First-principles data

1. ordered AlSb<sub>0.75</sub>P<sub>0.25</sub> (space group P-43m): PBEsol unit cell volume (8 atoms) 213.8 Å³
2. sanguite (KCuCl<sub>3</sub>) (space group P2<sub>1</sub>/c): r²SCAN+rVV10 unit cell volume (Z = 4) 463.4 Å³
3. CsSCN (space group Pnma): optB88-vdW cell volume V (16 atoms) 411.0 Å³
4. Cd<sub>3</sub>STe<sub>2</sub> (space group Cm): PBE unit-cell volume 774.9 Å³, number of formula units Z 4
5. Mg<sub>2</sub>SnTe<sub>3</sub> (space group P-3m1): PET-OMat-S (machine-learned potential) conventional cell volume 173.0 Å³, number of formula units Z 1
6. ZrSi<sub>5</sub>N<sub>8</sub> (space group R-3m): PET-OMat-S (machine-learned potential) volume of the unit cell (hexagonal axes, Z = 3) 395.7 Å³
7. ordered Ta<sub>2.2</sub>Nb<sub>0.8</sub>B<sub>4</sub> (space group Immm): r2SCAN cell volume 724.5 Å³, number of atoms in the cell 70
8. B2 YZn (space group Pm-3m): PBEsol conventional cell volume (Z = 1) 43.27 Å³
9. FeOF (space group P4<sub>2</sub>/m): r²SCAN+U unit-cell volume (Z = 4) 131.0 Å³
10. beta-K<sub>3</sub>AlF<sub>6</sub>: AM05 conventional cell volume (Z = 10) 1565 Å³, volume per atom 15.65 Å³
11. ZrGeTe (space group P4/nmm): LDA cell volume V (Z = 2) 125.8 Å³
12. Co<sub>5</sub>Ni<sub>3</sub>Fe<sub>2</sub> (space group Amm2): PBEsol cell volume 210.5 Å³, number of atoms in the cell 20
13. AuPO2 (space group Pm): rev-vdW-DF2 unit cell volume 61.18 Å³, number of formula units Z 1
14. CsPbErCl<sub>6</sub> (space group P312): r²SCAN+rVV10 volume of the unit cell 327.1 Å³, number of formula units Z 1, volume per atom 36.34 Å³
15. LiSi (space group P3m1): vdW-DF volume of the conventional unit cell (Z = 2) 73.63 Å³
16. NiSi2 (space group Fm-3m): LDA unit-cell volume (12 atoms) 153.6 Å³